| Formula | Space group | Theory | Result |
|---|---|---|---|
| BiSSbTe$_2$ | P2/m | r2SCAN+D3(BJ) | cell volume V 308.6 Å³; number of formula units Z 2 |
| Cl$_6$CsTc | R$\bar{3}$m | r2SCAN | cell volume V (hexagonal axes) 713.3 Å³; number of atoms in the cell 24; volume per atom 29.72 Å³ |